Simulation summary

At the HSE06 level, Na₂ZnGeO₄ (Pc) shows a calculated least direct gap of 4.62 eV.
According to HSE06, thallium strontium tantalum oxide (TlSr₂Ta₃O₁₁) (P6₃/m) has a calculated least direct gap of 4.56 eV and a density of 8.48 g/cm³.
At the HSE06 level, lithium gallium bromide (LiGaBr₃) (P2₁/m) shows a calculated least direct gap of 4.22 eV.
According to HSE06+D3, cesium sulfide (Cs₂S) (P6₃/mmc) has a calculated least direct gap of 3.15 eV, a density of 3.90 g/cm³ and an energy above competing phases of 211 meV/atom. Measurements on Cs2S (Pnma) find a density of 4.15 g/cm³ (pycnometric).